DFT results

magnesium thioaluminate (space group P-3m1) was studied in r²SCAN+rVV10, where its barrier to sliding equals 1.55 meV/Å² and its barrier to sliding, at the harder gap if there are two equals 1.55 meV/Å².
AlS (space group P63/mmc) was studied in optB86b-vdW, where its barrier to sliding equals 1.15 meV/Å² and its barrier to sliding, at the harder gap if there are two equals 1.15 meV/Å².
Within rev-vdW-DF2, Ta3NbSe2 (space group P4mm) is found to have a barrier to sliding of 8.47 meV/Å² and a barrier to sliding, at the harder gap if there are two of 8.47 meV/Å².
Within r²SCAN+D4, Sc2ZrC2Bi2 (space group R-3m) is found to have a barrier to sliding of 0.62 meV/Å² and a barrier to sliding, at the harder gap if there are two of 0.62 meV/Å².